Calculated properties

ZnN4H8Cl2 (C2/m) was studied in r2SCAN, where its energy of formation equals -0.46 eV/atom.
FeNiGaAl (Pmmm) was studied in r2SCAN, where its energy of formation equals -0.34 eV/atom.
Within r2SCAN+rVV10, orthorhombic ZnMgK2As2 (Ibam, No. 72) is found to have an energy of formation of -0.71 eV/atom.
Within PBEsol, tetragonal Ta2La2O7Cl2 (P42/m, No. 84) is found to have an energy of formation of -3.02 eV/atom.